When monoclinic Mo2CuCaBa2F14 (C2/c) is calculated with r²SCAN+U, the Cu–F nearest-neighbor distance is 1.88 Å, the Mo–F nearest-neighbor distance is 2.03 Å, the Ca–F nearest-neighbor distance is 2.30 Å and the Ba–F nearest-neighbor distance is 2.63 Å.
When LaMgPt2 (R-3m) is calculated with r²SCAN (remark: metallic, and in good metals electrons carry most of the heat), the bulk modulus divided by modulus of rigidity is 2.62, the v_l is 3.65 km/s, the transverse sound velocity is 1.83 km/s, the mean sound velocity v_m is 2.06 km/s, the Debye characteristic temperature is 220 K and the minimal lattice thermal conductivity (k_min) is 0.53 W/m·K.
When Zr3Co8Au (P3m1) is calculated with r²SCAN, the ⟨V_Bader⟩(Zr) is 13.3 Å3, the ⟨V_Bader⟩(Co) is 13.1 Å3 and the ⟨V_Bader⟩(Au) is 19.8 Å3.
When monoclinic ZrCuRbTe3 (P2_1/m) is calculated with r²SCAN+rVV10, the abs(C_Q) for Cu is 11.0 MHz, the highest zero-field quadrupole resonance frequency of the Cu nuclei is 5.49 MHz, the V_zz at the Zr nucleus is -3.86 ×10²¹ V/m², the η of the EFG at Zr is 0.05, the abs(C_Q) for Zr is 16.4 MHz and the highest zero-field quadrupole resonance frequency of the Zr nuclei is 4.93 MHz.
When trigonal ScY3C2S2 (P3m1) is calculated with HSE06, the theoretical bandgap energy is 0.6 eV.
We ran PBEsol+D3(BJ) on trigonal AlBP2 (P3m1) and found that its volume is 15 Å³/atom.
When tetragonal Sn2AgMgSr (I-4m2) is calculated with r²SCAN, the color coordinate L* is 75, the CIELAB a* is -4, the CIE b* is 2 and the CIELAB chroma C* is 5.
We ran PBEsol+U on hexagonal AlTi2O (P6_3/mmc) and found that its density of states N(E) averaged over approximately E_F ± 0.2 eV is 0.652 states/eV per atom.
When tetragonal Ni3As (I-4) is calculated with r²SCAN, the average Bader charge of Ni is 0.09 e and the average Bader charge of As is -0.26 e.
When monoclinic Ga3Zn2 (C2/m) is calculated with r²SCAN (remark: elastically unstable), the C44 is -8.0 GPa, the C55 is 13.3 GPa, the C66 is -0.3 GPa, the C15 is 8.0 GPa, the C25 is -6.9 GPa and the C35 is 8.0 GPa.
When pyrochlore Ru2Tl2O7 is calculated with r²SCAN, the unsigned on-site spin magnetic moment (Ru, w/ SOC) is 1.10 μB.
We ran HSE06 on trigonal Sn2GeSi9 (P3m1) and found that its lowest zone-centre optic mode frequency (negative when imaginary) is 42.23 cm⁻¹.